* LaMnNiGe2 (I-4m2), (001) surface, ending in half a plane of La over Ge: r2SCAN site-projected magnetic moment of the outermost Mn atoms 3.56 Bohr magnetons, site-projected magnetic moment of the outermost Ni atoms 0.10 Bohr magnetons
* MnIr₆Al₅ (001) surface (Cmmm), half a layer of Al termination above 3 Ir: r2SCAN site-projected magnetic moment of the outermost Mn atoms 3.56 Bohr magnetons
* C₁₀H₁₀N₈Ni (110) surface (P-1), H termination above half a layer of C₆H₄N₆, C, HN, C, H, Ni, H, N, CHN, H, CH, C₃HN₂, C₃HN₂, CH, H, CHN, N, H, Ni, H, C, HN, C, H, C₆H₄N₆, H, C and N: r²SCAN+rVV10 site-projected magnetic moment of the outermost Ni atoms 0.02 Bohr magnetons
* FeGa₂Se₄ (001) surface (I-4), half a layer of Ga termination above 2 Se: r2SCAN site-projected magnetic moment of the outermost Fe atoms 3.56 Bohr magnetons
* calcium manganese pyrophosphate (CaMnP₂O₇) (P-1), (100)-oriented surface, O termination above O: r²SCAN+U site-projected magnetic moment of the outermost Mn atoms 4.20 Bohr magnetons
* Ba₂FeO₃F (001) surface (P4/nmm), F termination above Ba: r²SCAN+U site-projected magnetic moment of the outermost Fe atoms 3.80 Bohr magnetons
* Mn₂FeGe₃ (001) surface (Cmmm), half a layer of Ge termination above Mn₂FeGe: r2SCAN site-projected magnetic moment of the outermost Fe atoms 2.02 Bohr magnetons
* Mn₃SiO₄F₂ (210) surface (Pnma), Mn termination above F (out of OF), O (out of OF) and MnSiO₂: r²SCAN+U site-projected magnetic moment of the outermost Mn atoms 3.93 Bohr magnetons
* ScFe₆Sn₆ (10-11) surface (P6/mmm), 2 Sn termination above 3 Fe: r2SCAN site-projected magnetic moment of the outermost Fe atoms 2.88 Bohr magnetons
* WMoF₆ (0001) surface (R-3), half a layer of Mo termination above 3 F: r²SCAN+U site-projected magnetic moment of the outermost Mo atoms 2.10 Bohr magnetons
* CaCu5-type ThFe₅ (10-11) surface, half a layer of Fe termination above Fe and ThFe₂: r2SCAN site-projected magnetic moment of the outermost Fe atoms 2.98 Bohr magnetons, site-projected magnetic moment of the outermost Th atoms 0.38 Bohr magnetons
* Sr₇Os₄O₁₉ (100) surface (C2/m), 2 O termination above Sr: r2SCAN site-projected magnetic moment of the outermost Os atoms 0.41 Bohr magnetons